DFT results

With GGA-PBEsol, we obtain for YPt<sub>2</sub>Be<sub>2</sub>C in I4/mmm, no. 139 a ρ(300 K) of 10.0 μΩ·cm. Calculations on HgCdAsBr in Pmma, no. 51 with r2SCAN+D4 yield an effective mass of electrons of 0.19 m₀. Calculations on AgPb<sub>2</sub>Br<sub>5</sub> in C2/c, no. 15 with GGA-PBE yield a calculated density of 6.20 g/cm^3, an energy relative to the most stable decomposition products of 28 meV atom⁻¹ and an atomization energy per atom of 2.68 eV/atom. Calculations on LaRh in Cmcm, no. 63 with r2SCAN+rVV10 yield a net magnetization of 0.00 μB/atom. Calculations on galena (PbS) in Fm-3m, no. 225 (+3% biaxial strain in the (001) plane) with GW (G0W0 from PBE) yield a calculated min. direct gap of 0.955 eV. Measurements on unstrained PbS (rocksalt, Fm-3m) find a smallest direct gap of 0.41 eV (300 K). Calculations on Ca2Cu12Al5 in R-3m with r²SCAN yield an E<sub>f</sub> of -0.20 eV/atom. Calculations on Ag2CuTaSe4 in P-42m with r²SCAN yield a calculated density of 5.87 g/cm^3, an energy relative to the most stable decomposition products of -8 meV atom⁻¹ and an atomization energy per atom of 4.00 eV/atom. With r²SCAN, we obtain for rutile FeO<sub>2</sub> a calculated density of 4.89 g/cm^3 and an energy relative to the most stable decomposition products of 0 meV atom⁻¹. Calculations on BaTa2O6 in Pbam with r²SCAN yield an E<sub>f</sub> of -3.28 eV/atom. With r²SCAN, we obtain for BaCaYAlPo5 in Cmc21 an average volume per atom of 36.5 Å³ per atom. Calculations on ZrNbCo<sub>2</sub>H<sub>6</sub> in Amm2, no. 38 with r²SCAN yield a calculated density of 6.81 g/cm^3, an energy relative to the most stable decomposition products of 19 meV atom⁻¹, an atomization energy per atom of 3.84 eV/atom and an electronic DOS g(E<sub>F</sub>) of 0.24 per eV per atom. Calculations on LuZrNS<sub>2</sub> in P4/nmm, no. 129 with HSE yield a calculated E<sub>g</sub> of 0.00 eV.